First-principles data

| Crystal | Space group | Functional | Result |
|---|---|---|---|
| CdAg₂SiSe₃S | Pc, No. 7 | r2SCAN meta-GGA | net magnetic moment 0.00 μB per formula unit |
| BiAu₂K | P6₃/mmc, No. 194 | r2SCAN meta-GGA | net moment 0.00 μB per formula unit |
| Rh₂MnSc | P4/mmm, No. 123 | MVS | magnetic moment per formula unit 4.63 μB |
| Al₃₁Mn | Pm-3m, No. 221 | r2SCAN meta-GGA | total spin moment 3.08 μB per formula unit |